Calculated properties

## NiSe₂O₅ (space group C2/c, monoclinic)
r²SCAN+U results
energy above hull: 0.0 meV/atom
density: 4.70 g/cm³

## KCaPuBr6 (space group P-31c)
r²SCAN+U results
energy above hull: 7 meV/atom
density: 3.91 g/cm³

## SnAt₂ (space group P6₃mc, hexagonal)
r²SCAN+rVV10 results
energy above hull: 0.0 meV/atom
density: 6.96 g/cm³
formation energy with spin-orbit coupling: -0.280 eV/atom

## scandium nickel bismuth antimonide (Sc₂Ni₂BiSb) (space group Pm, monoclinic)
DFT (r2SCAN) results
energy above hull: 2 meV/atom
cohesive energy: 4.54 eV/atom
density: 7.71 g/cm³
formation energy with spin-orbit coupling: -0.820 eV/atom

## sodium silver manganese bromide (Na₂AgMnBr₅) (space group Cmc2₁, orthorhombic)
r²SCAN+U+rVV10 results
energy above hull: 62 meV/atom
density: 4.27 g/cm³

## rubidium manganese ruthenium chloride (RbMnRuCl₆) (space group P312, trigonal)
r²SCAN+U+rVV10 results
energy above hull: 46 meV/atom
density: 2.98 g/cm³

## yttrium silver tin selenide (Y₃AgSnSe₇) (space group P6₃, hexagonal)
DFT (r2SCAN) results
energy above hull: 46 meV/atom
cohesive energy: 4.47 eV/atom
density: 5.85 g/cm³
formation energy with spin-orbit coupling: -1.452 eV/atom

## C10H14N3NaO5S (space group P-1)
r²SCAN+rVV10 results
energy above hull: 175 meV/atom
cohesive energy: 4.64 eV/atom
density: 1.64 g/cm³

## Sr₆Si₂NBr (space group Fm3̄m, cubic)
r²SCAN+rVV10 results
energy above hull: 224 meV/atom
cohesive energy: 3.45 eV/atom
density: 3.60 g/cm³

## MnCaOS (space group Cmc2₁, orthorhombic)
DFT (r2SCAN) results
energy above hull: 0.0 meV/atom
cohesive energy: 4.98 eV/atom
density: 3.28 g/cm³

## barium bismuth uranium sulfide (Ba₂BiUS₆) (space group C2/m, monoclinic)
r²SCAN+rVV10 results
energy above hull: 0.0 meV/atom
cohesive energy: 4.85 eV/atom
density: 5.44 g/cm³
formation energy with spin-orbit coupling: -1.677 eV/atom

## rubidium aluminum chloride (RbAlCl₄) (space group Pnma, orthorhombic)
r²SCAN+rVV10 results
energy above hull: 0.0 meV/atom
cohesive energy: 3.74 eV/atom
density: 2.41 g/cm³

## lanthanum bismuth oxide (LaBiO₃) (space group R3c, rhombohedral)
DFT (r2SCAN) results
energy above hull: 83 meV/atom
cohesive energy: 5.40 eV/atom
density: 7.68 g/cm³
formation energy with spin-orbit coupling: -2.369 eV/atom

## FeV₃Sb₂P₆O₂₄ (space group P1, triclinic)
r²SCAN+U results
energy above hull: 50 meV/atom
density: 3.59 g/cm³
formation energy with spin-orbit coupling: -2.308 eV/atom

## potassium sodium neptunium chloride (KNaNpCl₆) (space group P3̄1c, trigonal)
r²SCAN+U results
energy above hull: 0.0 meV/atom
density: 2.95 g/cm³

## UCm₆O₁₂ (space group R3̄, rhombohedral)
DFT (r2SCAN) results
energy above hull: 0.0 meV/atom
cohesive energy: 6.84 eV/atom
density: 10.84 g/cm³
net moment: 0.00 μB per formula unit
formation energy with spin-orbit coupling: -3.554 eV/atom

## WO₂F₂ (space group Cmcm, orthorhombic)
r²SCAN+rVV10 results
energy above hull: 0.0 meV/atom
cohesive energy: 5.81 eV/atom
density: 6.78 g/cm³
formation energy with spin-orbit coupling: -2.628 eV/atom

## potassium strontium zinc oxide (K₂SrZn₂O₄) (space group C2/m, monoclinic)
DFT (r2SCAN) results
energy above hull: 9 meV/atom
cohesive energy: 3.83 eV/atom
density: 3.95 g/cm³

## Fe4O5F3 (space group P1)
r²SCAN+U results
energy above hull: 74 meV/atom
density: 4.64 g/cm³

## C₁₂H₁₃NO₂ (space group P2₁, monoclinic)
r²SCAN+rVV10 results
energy above hull: 213 meV/atom
cohesive energy: 4.90 eV/atom
density: 1.35 g/cm³

## cesium silver calcium fluoride (CsAg₂Ca₂F₇) (space group I4/mmm, tetragonal)
DFT (r2SCAN) results
energy above hull: 76 meV/atom
cohesive energy: 4.33 eV/atom
density: 4.45 g/cm³

## sodium magnesium indium bromide (Na₃MgIn₃Br₈) (space group R3̄m, rhombohedral)
r²SCAN+rVV10 results
energy above hull: 51 meV/atom
cohesive energy: 2.97 eV/atom
density: 3.82 g/cm³

## EuH₄P₂O₈ (space group P1, triclinic)
r²SCAN+rVV10 results
energy above hull: 11 meV/atom
cohesive energy: 4.88 eV/atom
density: 3.66 g/cm³

## LiCm(CN2)2 (space group P21/m)
DFT (r2SCAN) results
energy above hull: 6 meV/atom
cohesive energy: 5.77 eV/atom
density: 5.78 g/cm³
net moment: 0.00 μB per formula unit
formation energy with spin-orbit coupling: -0.789 eV/atom

## thulium neptunium nitride (Tm₂NpN₄) (space group Pbam, orthorhombic)
DFT (r2SCAN) results
remark: 4f levels left out
energy above hull: 0.0 meV/atom
density: 11.15 g/cm³
net moment without 4f moments: 0.00 μB per formula unit

## Sc₂Cs₂Sb₂O₇ (space group P3̄m1, trigonal)
DFT (r2SCAN) results
energy above hull: 61 meV/atom
cohesive energy: 5.07 eV/atom
density: 4.00 g/cm³
formation energy with spin-orbit coupling: -2.424 eV/atom

## RbLaF4 (space group P4/mmm)
DFT (r2SCAN) results
energy above hull: 24 meV/atom
cohesive energy: 5.35 eV/atom
density: 4.54 g/cm³

## yttrium magnesium nickel oxide (Y₂MgNiO₆) (space group R3̄, rhombohedral)
r²SCAN+U results
energy above hull: 53 meV/atom
density: 5.60 g/cm³

## BaCe2ZnS5 (space group I4/mcm)
DFT (r2SCAN) results
energy above hull: 3 meV/atom
cohesive energy: 5.04 eV/atom
density: 4.98 g/cm³

## sodium gadolinium telluride (NaGdTe₂) (space group R3̄m, rhombohedral)
r²SCAN+rVV10 results
energy above hull: 0.0 meV/atom
cohesive energy: 4.16 eV/atom
density: 5.72 g/cm³
formation energy with spin-orbit coupling: -1.542 eV/atom

## La2MoN4 (space group P21/c)
DFT (r2SCAN) results
energy above hull: 0.0 meV/atom
cohesive energy: 6.03 eV/atom
density: 6.34 g/cm³

## VBO₄ (space group P1̄, triclinic)
DFT (r2SCAN) results
energy above hull: 47 meV/atom
cohesive energy: 6.16 eV/atom
density: 2.94 g/cm³